Computed values

Q: What does GGA-PBEsol give for C40 niobium disilicide?
A: The unit cell volume is 129.4 Å³, the number of atoms in the cell is 9 and the volume per atom is 14.37 Å³.

Q: What does r²SCAN give for Ga$_2$AsSb (space group Pmn2$_1$)?
A: The unit cell volume is 410.7 Å³, the number of atoms in the cell is 16 and the volume per atom is 25.67 Å³.